DFT results

With DFT-r2SCAN, we obtain for Co8MnTi2Hf (space group R3m, rhombohedral) a mean Bader charge (Hf) of 1.53 e, a mean Bader charge (Ti) of 1.35 e, a mean Bader charge (Mn) of 0.42 e and a mean Bader charge (Co) of -0.58 e.
With DFT-r2SCAN, we obtain for GaNi2Sc2 (space group C2/c, monoclinic) a mean Bader charge (Sc) of 1.51 e, a mean Bader charge (Ni) of -1.16 e and a mean Bader charge (Ga) of -0.69 e.
Calculations on Zn2Cu4Sr3 (space group C2/m, monoclinic) with DFT-r2SCAN yield a mean Bader charge (Sr) of 1.26 e, a mean Bader charge (Cu) of -0.72 e and a mean Bader charge (Zn) of -0.45 e.
With DFT-r2SCAN, we obtain for Nb6LuTlCl18 (space group R3, rhombohedral) a mean Bader charge (Tl) of 0.82 e, a mean Bader charge (Lu) of 2.16 e, a mean Bader charge (Nb) of 1.39 e and a mean Bader charge (Cl) of -0.63 e.
With DFT-r2SCAN, we obtain for Cu10HfSr (space group Pmmm, orthorhombic) a mean Bader charge (Sr) of 1.33 e, a mean Bader charge (Hf) of 1.72 e and a mean Bader charge (Cu) of -0.30 e.
With DFT-r2SCAN, we obtain for NiRhPd6 (space group P4/mmm) a mean Bader charge (Ni) of 0.36 e, a mean Bader charge (Rh) of 0.13 e and a mean Bader charge (Pd) of -0.08 e.
With DFT-r2SCAN, we obtain for VNiZn (space group I4mm) a mean Bader charge (V) of 0.75 e, a mean Bader charge (Ni) of -0.56 e and a mean Bader charge (Zn) of -0.18 e.
Calculations on In2Pt3Sc2 (space group C2/m, monoclinic) with DFT-r2SCAN yield a mean Bader charge (Sc) of 1.66 e, a mean Bader charge (Pt) of -1.51 e and a mean Bader charge (In) of 0.61 e.
Calculations on Ac3LaK4Se8 (space group R-3m, rhombohedral) with r2SCAN+rVV10 yield a mean Bader charge (K) of 0.81 e, a mean Bader charge (La) of 1.87 e, a mean Bader charge (Ac) of 2.00 e and a mean Bader charge (Se) of -1.39 e.
With r2SCAN+rVV10, we obtain for TiCr2Se6 (space group C2/m, monoclinic) a mean Bader charge (Cr) of 1.20 e, a mean Bader charge (Ti) of 1.69 e and a mean Bader charge (Se) of -0.68 e.
With r2SCAN+rVV10, we obtain for C10H8I3N2Sb (space group P-1) a mean Bader charge (N) of -1.36 e, a mean Bader charge (H) of 0.09 e, a mean Bader charge (Sb) of 1.28 e, a mean Bader charge (C) of 0.21 e and a mean Bader charge (I) of -0.46 e.
With DFT-r2SCAN, we obtain for Pb3Cd3Th2 (space group Pmmm, orthorhombic) a mean Bader charge (Th) of 1.48 e, a mean Bader charge (Cd) of -0.34 e and a mean Bader charge (Pb) of -0.65 e.
With r2SCAN+rVV10, we obtain for Mg(IO3)2·4H2O (space group P2_1/c, monoclinic) a mean Bader charge (Mg) of 1.78 e, a mean Bader charge (H) of 0.64 e, a mean Bader charge (I) of 2.69 e and a mean Bader charge (O) of -1.23 e.
Calculations on LaMg2InSn (space group Cmcm) with DFT-r2SCAN yield a mean Bader charge (La) of 1.26 e, a mean Bader charge (Mg) of 1.14 e, a mean Bader charge (In) of -1.26 e and a mean Bader charge (Sn) of -2.27 e.
Calculations on NiYGe (space group Imm2, orthorhombic) with DFT-r2SCAN yield a mean Bader charge (Y) of 1.67 e, a mean Bader charge (Ni) of -0.70 e and a mean Bader charge (Ge) of -0.96 e.
With DFT-r2SCAN, we obtain for FeCrV6 (space group C2/m, monoclinic) a mean Bader charge (V) of 0.23 e, a mean Bader charge (Cr) of -0.35 e and a mean Bader charge (Fe) of -1.04 e.